First-principles data

* Hf2Au (space group I4/mmm): PBE cell volume (Z = 2) 123.5 Å³
* CSe2 (space group P42/mnm): PET-OMAD-S+D3(BJ) (machine-learned potential) (remark: doubtful: it relaxed to a cell whose proportions differ from the given one's by over 8%) unit cell volume 156.7 Å³, number of atoms in the cell 6
* half-Heusler ScPtSn: mBEEF conventional cell volume 257.0 Å³, number of formula units Z 4, volume per atom 21.42 Å³
* B2 CoTi: PBE unit cell volume 26.58 Å³, number of formula units Z 1